Computed values

Compound & Space group & Case & Theory & Remark & Result \\
\hline
AlNiCa & No. 57 & - & DFT-r2SCAN & - & average Ca Bader charge 1.28 e; average Ni Bader charge -2.17 e; average Al Bader charge 0.88 e \\
BaGe₂Te₃ & No. 164 & - & DD-RSH-CAM & - & calculated Eg^dir 1.431 eV \\
LaLi₂NaAs₂ & No. 164 & - & DFT-r2SCAN & - & Na-site Vzz -0.142 ×10²¹ V/m²; sodium electric field gradient (EFG) asymmetry parameter 0.00; modulus of the sodium nuclear quadrupole coupling e²Qq/h 0.357 MHz; max. NQR freq. (Na) 0.179 MHz; Li-site Vzz 0.061 ×10²¹ V/m²; lithium electric field gradient (EFG) asymmetry parameter 0.00 \\
Rb2Ni2PdS4 & Fmmm & - & r2SCAN with spin–orbit coupling & - & valence-band spin splitting 0.00 meV; valence-band spin-splitting coefficient α 0.00 eV Å; spin splitting ΔCB 0.00 meV; conduction-band spin-splitting constant α 0.00 eV Å \\
AlAg₂BS₄ & No. 82 & - & DFT-r2SCAN & signs depend on the cell's orientation & electro-optic tensor element r41 -1.69 pm/V; electro-optic tensor element r63 -1.41 pm/V; electro-optic tensor element r51 0.35 pm/V; electro-optic tensor element r13 0.30 pm/V \\
SnIn₅Au₃ & - & (010)-oriented film, about 14 Å thick ({110} on the underlying cubic axes) & BEEF-vdW & - & workfunction 4.34 eV \\
BiAgRbCl₆ & No. 5 & - & r2SCAN+rVV10 & - & hole effective mass along b 8.0 m0; hole effective mass at 6° from [101] 9.2 m0; hole effective mass at 8° from [10−1] 19 m0 \\
C16H14FeN2O4S & P-1 & 57Fe Mössbauer spectrum & r2SCAN+rVV10 & - & Fe isomer shift δ (vs. α-Fe) -0.16 mm/s; Mössbauer quadrupole splitting of iron 0.60 mm/s; Fe-site Vzz 3.19 ×10²¹ V/m²; iron electric field gradient (EFG) asymmetry parameter 0.91 \\